First-principles data

With r2SCAN+rVV10 with HSE06 band edges, we obtain for a P(S) center in As1 Au1 S1 in Pca2₁, no. 29 (at the allowed chemical potentials that minimize its formation energy) a formation energy with Fermi level in mid gap of 0.66 eV.